| formula | space group | method | result |
|---|---|---|---|
| Ca2MnPd7P3 | I-4m2 | r2SCAN | PDOS(E_F) of calcium 3d orbitals per eV per atom of Ca 0.16; PDOS(E_F) of manganese 3d orbitals per eV per atom of Mn 0.11; PDOS(E_F) of palladium 4d orbitals per eV per atom of Pd 0.28; PDOS(E_F) of phosphorus 3p orbitals per eV per atom of P 0.44 |
| Ca3Co2Cu2As4 | P-3m1 | r2SCAN | PDOS(E_F) of calcium 3d orbitals per eV per atom of Ca 0.21; PDOS(E_F) of cobalt 3d orbitals per eV per atom of Co 0.69; PDOS(E_F) of copper 3d orbitals per eV per atom of Cu 0.099; PDOS(E_F) of arsenic 4s orbitals per eV per atom of As 0.010; PDOS(E_F) of arsenic 4p orbitals per eV per atom of As 0.26 |
| V2RhPd6 | No. 12 | r2SCAN | PDOS(E_F) of vanadium 3d orbitals per eV per atom of V 1.56; PDOS(E_F) of rhodium 4d orbitals per eV per atom of Rh 1.07; PDOS(E_F) of palladium 4d orbitals per eV per atom of Pd 0.55 |
| Rh4ZnGe2 | No. 123 | r2SCAN | PDOS(E_F) of rhodium 4d orbitals per eV per atom of Rh 0.42; PDOS(E_F) of zinc 3d orbitals per eV per atom of Zn 0.013; PDOS(E_F) of germanium 4s orbitals per eV per atom of Ge 0.030; PDOS(E_F) of germanium 4p orbitals per eV per atom of Ge 0.16 |
| Sr2PdAgN | No. 123 | r2SCAN | PDOS(E_F) of strontium 4d orbitals per eV per atom of Sr 0.34; PDOS(E_F) of palladium 4d orbitals per eV per atom of Pd 0.36; PDOS(E_F) of silver 4d orbitals per eV per atom of Ag 0.008; PDOS(E_F) of nitrogen 2p orbitals per eV per atom of N 0.43 |
| HfAgZn14 | Amm2 | r2SCAN | PDOS(E_F) of hafnium 5d orbitals per eV per atom of Hf 0.96; PDOS(E_F) of silver 4d orbitals per eV per atom of Ag 0.041; PDOS(E_F) of zinc 3d orbitals per eV per atom of Zn 0.007 |
| DyMnGe | No. 62 | r2SCAN | PDOS(E_F) of dysprosium 5d orbitals per eV per atom of Dy 1.17; PDOS(E_F) of manganese 3d orbitals per eV per atom of Mn 0.89; PDOS(E_F) of germanium 4s orbitals per eV per atom of Ge 0.013; PDOS(E_F) of germanium 4p orbitals per eV per atom of Ge 0.17 |
| ThCo9Si2 | No. 141 | r2SCAN | PDOS(E_F) of thorium 6d orbitals per eV per atom of Th 0.53; PDOS(E_F) of thorium 5f orbitals per eV per atom of Th 0.18; PDOS(E_F) of cobalt 3d orbitals per eV per atom of Co 0.67; PDOS(E_F) of silicon 3p orbitals per eV per atom of Si 0.32 |
| Cr2SiO6 | No. 58 | r2SCAN+U | PDOS(E_F) of chromium 3d orbitals per eV per atom of Cr 0.14; PDOS(E_F) of silicon 3p orbitals per eV per atom of Si 0.005; PDOS(E_F) of oxygen 2p orbitals per eV per atom of O 0.049 |
| Rh6Sn5B2 | P-62m | r2SCAN | PDOS(E_F) of rhodium 4d orbitals per eV per atom of Rh 0.29; PDOS(E_F) of tin 5s orbitals per eV per atom of Sn 0.059; PDOS(E_F) of tin 5p orbitals per eV per atom of Sn 0.16; PDOS(E_F) of boron 2p orbitals per eV per atom of B 0.096 |
| ordered Mg0.5Zn0.5Ir2Ga | No. 123 | r2SCAN | PDOS(E_F) of iridium 5d orbitals per eV per atom of Ir 0.28; PDOS(E_F) of zinc 3d orbitals per eV per atom of Zn 0.020; PDOS(E_F) of gallium 4s orbitals per eV per atom of Ga 0.023; PDOS(E_F) of gallium 4p orbitals per eV per atom of Ga 0.13 |
| Sr4Fe3InO12 | No. 229 | r2SCAN+U | PDOS(E_F) of strontium 4d orbitals per eV per atom of Sr 0.002; PDOS(E_F) of iron 3d orbitals per eV per atom of Fe 0.091; PDOS(E_F) of indium 5s orbitals per eV per atom of In 0.013; PDOS(E_F) of indium 5p orbitals per eV per atom of In 0.005; PDOS(E_F) of oxygen 2p orbitals per eV per atom of O 0.11 |